KEu(NH2)4 (C2/c) by r2SCAN shifted to the HSE06 gap => calculated onset above band gap 0.00 eV, onset of direct absorption at 10 per μm 2.70 eV, direct absorption at 589 nm 0.00 per μm, efficiency of an ideal solar cell 0.5 μm thick by direct absorption 12.5 %
CsKMoF<sub>6</sub> (P-31c) by r2SCAN+U shifted to the HSE06 gap => calculated onset above band gap 3.52 eV, onset of direct absorption at 10 per μm 5.88 eV, direct absorption at 589 nm 0.00 per μm, efficiency of an ideal solar cell 0.5 μm thick by direct absorption 0.3 %